Li6O(PO4)Br (space group F-43m) by r2SCAN → stiffness matrix element C11 110 GPa, stiffness matrix element C12 41.6 GPa, stiffness matrix element C44 38.9 GPa
Sr2NiPdAs4 (space group Amm2) by r2SCAN → stiffness matrix element C11 131 GPa, stiffness matrix element C12 48.5 GPa, stiffness matrix element C13 59.5 GPa, stiffness matrix element C22 112 GPa, stiffness matrix element C23 50.8 GPa, stiffness matrix element C33 141 GPa
MgAl2Te2Se2 (space group C2) by r2SCAN+rVV10 and r2SCAN → stiffness matrix element C11 73.2 GPa, stiffness matrix element C12 31.3 GPa, stiffness matrix element C13 14.3 GPa, stiffness matrix element C22 47.9 GPa, stiffness matrix element C23 29.9 GPa, stiffness matrix element C33 56.4 GPa
KHSO5·H2O (space group C2/c) by r2SCAN+rVV10 → stiffness matrix element C46 -2.5 GPa
BaZnIn2Sn (space group I4mm) by r2SCAN → stiffness matrix element C11 70.6 GPa, stiffness matrix element C12 30.2 GPa, stiffness matrix element C13 28.3 GPa, stiffness matrix element C33 80.9 GPa, stiffness matrix element C44 28.7 GPa, stiffness matrix element C66 27.2 GPa
TaPt5 (space group Cmmm) by r2SCAN → stiffness matrix element C44 81.0 GPa, stiffness matrix element C55 126 GPa, stiffness matrix element C66 114 GPa
Zr4MoIr3 (space group I4/mmm) by r2SCAN → stiffness matrix element C11 303 GPa, stiffness matrix element C12 160 GPa, stiffness matrix element C13 128 GPa, stiffness matrix element C33 332 GPa, stiffness matrix element C44 66.0 GPa, stiffness matrix element C66 77.0 GPa
In2AlCrS6 (space group C2/c) by r2SCAN → stiffness matrix element C44 48.5 GPa, stiffness matrix element C55 30.4 GPa, stiffness matrix element C66 20.0 GPa, stiffness matrix element C15 3.3 GPa, stiffness matrix element C25 14.3 GPa, stiffness matrix element C35 -12.1 GPa
C11H16Cl2CuN4 (space group P-1) by r2SCAN+rVV10 → stiffness matrix element C24 -9.5 GPa, stiffness matrix element C25 0.6 GPa, stiffness matrix element C26 -1.9 GPa, stiffness matrix element C34 -14.1 GPa, stiffness matrix element C35 2.3 GPa, stiffness matrix element C36 -1.0 GPa
Rb6Si10O23 (space group Amm2) by r2SCAN → stiffness matrix element C44 23.0 GPa, stiffness matrix element C55 29.5 GPa, stiffness matrix element C66 26.0 GPa
La4PdPTe2 (space group P2/m) by r2SCAN+rVV10 → stiffness matrix element C11 83.7 GPa, stiffness matrix element C12 52.5 GPa, stiffness matrix element C13 49.5 GPa, stiffness matrix element C22 93.2 GPa, stiffness matrix element C23 48.6 GPa, stiffness matrix element C33 93.3 GPa
Rb3PO4 (space group Pnma) by r2SCAN → stiffness matrix element C44 20.3 GPa, stiffness matrix element C55 17.8 GPa, stiffness matrix element C66 22.2 GPa
BaSrBiSbO6 (space group P-1) by r2SCAN → stiffness matrix element C24 -1.2 GPa, stiffness matrix element C25 6.7 GPa, stiffness matrix element C26 7.2 GPa, stiffness matrix element C34 8.2 GPa, stiffness matrix element C35 -4.4 GPa, stiffness matrix element C36 3.7 GPa
Ca2ScPt7P3 (space group I-4m2) by r2SCAN → stiffness matrix element C11 237 GPa, stiffness matrix element C12 119 GPa, stiffness matrix element C13 124 GPa, stiffness matrix element C33 251 GPa, stiffness matrix element C44 64.1 GPa, stiffness matrix element C66 52.9 GPa
Au2GeTe2 (space group P21/c) by r2SCAN+rVV10 → stiffness matrix element C44 19.5 GPa, stiffness matrix element C55 4.6 GPa, stiffness matrix element C66 5.7 GPa, stiffness matrix element C15 -4.8 GPa, stiffness matrix element C25 -0.7 GPa, stiffness matrix element C35 -2.0 GPa
LaNiRhSnAs (space group P4/nmm) by r2SCAN → stiffness matrix element C11 142 GPa, stiffness matrix element C12 110 GPa, stiffness matrix element C13 89.9 GPa, stiffness matrix element C33 169 GPa, stiffness matrix element C44 56.2 GPa, stiffness matrix element C66 55.8 GPa